Computed values

According to r²SCAN, HfAu3 in Pmmn has a superconducting gap of 0.019 meV, a London penetration depth of 49 nm, a coherence length of 5000 nm, a Sommerfeld coefficient with phonon enhancement of 5.2 mJ/(K² mol of formula units), a states of both spins at Fermi level of 0.40 per eV per atom and a plasma energy of 4.8 eV.
According to r²SCAN, La3Mg4Si4 in Immm has a volume of 24 Å³ per atom.
According to r²SCAN+U, Fe4Ga2O9 in Cc has a formation energy of -1.8 eV per atom.
At the r²SCAN+rVV10 level, K3PuBr7 in Cm shows a sizes of spin moments (with spin-orbit coupling, Pu) of 3.85 μB and a net spin moment (with spin-orbit coupling) of 3.86 μB per formula unit.
At the r²SCAN+U level, LiCaMnV2(PO4)3 in Cc shows a volume of 11 Å³ per atom.
At the r²SCAN+SOC level, hole transport in ZnGeF6 in R-3 (remark: The holes are so heavy that they may hop rather than move in bands, which the calculation assumes) shows a highest power factor over relaxation time (300 K) of 29 ×10¹⁰ W/(m K² s), a highest power factor over relaxation time (600 K) of 27 ×10¹⁰ W/(m K² s) and a highest power factor over relaxation time (900 K) of 22 ×10¹⁰ W/(m K² s).
According to r²SCAN with HSE06 band edges, Cl replacing O in Ba2WO3F4 in Cc (at (0.06, 0.41, 0.18), Wyckoff 4a) has a zero phonon line (hole capture at charge 0) of 3.75 eV, a relaxation energy (hole capture at charge 0) of 1.09 eV, a mean phonon energy (hole capture at charge 0) of 83 meV, a lower bound on the Huang Rhys factor (hole capture at charge 0) of 13.2, a classical barrier to nonradiative capture (hole capture at charge 0) of 1.62 eV and an emission peak if radiative (hole capture at charge 0) of 2.66 eV.
At the PBEsol+DMFT level, NiW3B4 in Cm shows a largest lasting moment of a d shell in the paramagnet of 0.060 μB, a largest instantaneous moment of a d shell of 1.046 μB and a mass enhancement of the quasiparticles of 1.082.